orthorhombic Y2Zr2S7 (Imm2, #44); r²SCAN; effective mass of electrons along the crystallographic a axis: 0.37 m₀; electron effective mass along [001]: 1.1 m₀; electron mass parallel to the b-axis: 1.6 m₀
rhombohedral CsPb2O4 (R3m, #160); r²SCAN; in-plane (ab) electron effective mass: 0.70 m₀; electron effective mass along [001]: 24 m₀
K2PaU2S6 (C2/m); r²SCAN+rVV10; electron mass parallel to the b-axis: 0.57 m₀; effective mass of electrons at an angle of 6° to the crystallographic a axis: 0.66 m₀; effective mass of electrons at an angle of 6° to the normal of the ab plane: 1.2 m₀
trigonal Ba3Bi2TeO9 (P-3c1, #165); r²SCAN; in-plane (ab) electron effective mass: 0.43 m₀; electron effective mass along [001]: 1.7 m₀
triclinic strontium diselenite (SrSe2O5) (P-1, #2); r²SCAN; effective mass of electrons at an angle of 28° to the crystallographic a axis: 2.0 m₀; conduction-band effective mass at 4° from [10−1]: 4.1 m₀; effective electron mass along a direction 5° from [010]: 12 m₀
tetragonal Cs2AuBr5 (I4mm, #107); r²SCAN+rVV10; in-plane (ab) electron effective mass: 2.2 m₀; electron effective mass along [001]: 37 m₀
triclinic Bi4Cu3V2O14 (P-1, #2); r²SCAN; electron mass parallel to the b-axis: 7.9 m₀; conduction-band effective mass at 25° from [101]: 31 m₀
Nb2O5 (P212121); r²SCAN; effective mass of electrons along the crystallographic a axis: 3.5 m₀; electron mass parallel to the b-axis: 5.9 m₀; electron effective mass along [001]: 6.3 m₀; vs experiment: Nb2O5 (phase not stated): electron mass = 3 m_e (density-of-states); Nb2O5 (α): electron mass = 4 m_e (oxygen-deficient, n-type, Seebeck effect)
monoclinic Tl2YScS4 (P2/m, #10); r²SCAN+rVV10; effective mass of electrons at an angle of 2° to the normal of the ab plane: 0.61 m₀; electron mass parallel to the b-axis: 0.78 m₀; effective mass of electrons at an angle of 2° to the crystallographic a axis: 0.96 m₀
rhombohedral HfTa(AsO4)3 (R3c, #161); r²SCAN; in-plane (ab) electron effective mass: 1.9 m₀; electron effective mass along [001]: 2.0 m₀
tetragonal AgPdRhF6 (P4_2nm, #102); r²SCAN; in-plane (ab) electron effective mass: 7.5 m₀; electron effective mass along [001]: 4.8 m₀
trigonal CsBaTmCl6 (P-31c, #163); r²SCAN+rVV10; in-plane (ab) electron effective mass: 0.52 m₀; electron effective mass along [001]: 0.59 m₀
orthorhombic C5H6N2 (P2_12_12_1, #19); r²SCAN+rVV10; effective mass of electrons along the crystallographic a axis: 1.5 m₀; electron effective mass along [001]: 2.6 m₀; electron mass parallel to the b-axis: 14 m₀
trigonal TlCaYCl6 (P-31c, #163); r²SCAN+rVV10; in-plane (ab) electron effective mass: 2.2 m₀; electron effective mass along [001]: 1.4 m₀
monoclinic K2GeTe4 (P2_1/c, #14); r²SCAN+rVV10; electron effective mass m* along a direction tilted 4° from the reciprocal axis a*: 0.49 m₀; electron mass parallel to the b-axis: 0.58 m₀; effective mass m_n* for electrons 4° away from the c axis: 2.5 m₀
rhombohedral HgCdS2 (R3m, #160); r²SCAN+rVV10; in-plane (ab) electron effective mass: 0.074 m₀; electron effective mass along [001]: 0.086 m₀
Tl4Y3BiS8 (R-3m); r²SCAN+rVV10; in-plane (ab) electron effective mass: 0.43 m₀; electron effective mass along [001]: 0.34 m₀
monoclinic Cs2CdPH (P2_1/m, #11); r²SCAN+rVV10; electron mass parallel to the b-axis: 0.47 m₀; effective mass of electrons at an angle of 18° to the normal of the ab plane: 0.62 m₀; effective mass of electrons at an angle of 18° to the crystallographic a axis: 1.0 m₀
LiPaS3 (C2/m); r²SCAN+rVV10; effective mass of electrons at an angle of 2° to the crystallographic a axis: 10 m₀; electron mass parallel to the b-axis: 13 m₀; effective mass of electrons at an angle of 2° to the normal of the ab plane: 16 m₀
orthorhombic silica (SiO2) (Imma, #74); r²SCAN; effective mass of electrons along the crystallographic a axis: 0.60 m₀; electron mass parallel to the b-axis: 0.75 m₀; electron effective mass along [001]: 0.76 m₀; vs experiment: SiO2 (amorphous): electron mass = 0.5 m_e (film, tunnelling effective mass, thermally grown thin oxide, Fowler-Nordheim tunnelling)
orthorhombic Ge(SH)2S (Imm2, #44); r²SCAN+rVV10; effective mass of electrons along the crystallographic a axis: 0.18 m₀; electron effective mass along [001]: 1.0 m₀; electron mass parallel to the b-axis: 1.5 m₀
tetragonal zinc chloride (ZnCl2) (P4_2/nmc, #137); r²SCAN+rVV10; in-plane (ab) electron effective mass: 0.37 m₀; electron effective mass along [001]: 0.43 m₀
ErPN2 (P21/m); r²SCAN; electron mass parallel to the b-axis: 0.12 m₀; effective mass of electrons at an angle of 11° to the crystallographic a axis: 0.95 m₀; effective mass of electrons at an angle of 11° to the normal of the ab plane: 2.9 m₀
orthorhombic AmVO4 (Fddd, #70); r²SCAN; effective mass of electrons along the crystallographic a axis: 22 m₀; electron mass parallel to the b-axis: 22 m₀; electron effective mass along [001]: 45 m₀
tetragonal NaPbBrF2 (P4mm, #99); r²SCAN; in-plane (ab) electron effective mass: 0.42 m₀; electron effective mass along [001]: 1.0 m₀
monoclinic Cs2UCl5F (Cm, #8); r²SCAN+U; effective mass of electrons at an angle of 10° to the crystallographic a axis: 19 m₀; effective mass of electrons at an angle of 10° to the normal of the ab plane: 20 m₀; electron mass parallel to the b-axis: 26 m₀
orthorhombic aluminum monosulfide (AlS) (Imm2, #44); r²SCAN; electron mass parallel to the b-axis: 0.44 m₀; effective mass of electrons along the crystallographic a axis: 0.47 m₀; electron effective mass along [001]: 0.71 m₀
monoclinic Cs3RbCu2P2 (Pm, #6); r²SCAN+rVV10; effective mass of electrons at an angle of 13° to the normal of the ab plane: 0.35 m₀; electron mass parallel to the b-axis: 0.37 m₀; effective mass of electrons at an angle of 13° to the crystallographic a axis: 0.53 m₀
tetragonal Rb2(N3)I (P4/mbm, #127); r²SCAN+rVV10; in-plane (ab) electron effective mass: 0.55 m₀; electron effective mass along [001]: 2.8 m₀
Ra3HgGe2O8 (P-3m1); r²SCAN; in-plane (ab) electron effective mass: 0.34 m₀; electron effective mass along [001]: 0.44 m₀
trigonal Mg2Ga2Te2S3 (P-3m1, #164); r²SCAN+rVV10; in-plane (ab) electron effective mass: 0.27 m₀; electron effective mass along [001]: 0.50 m₀
monoclinic C7H3Br2N (C2/m, #12); r²SCAN+rVV10; electron effective mass along [001]: 3.3 m₀; electron effective mass m* parallel to the reciprocal axis a*: 26 m₀; electron mass parallel to the b-axis: 39 m₀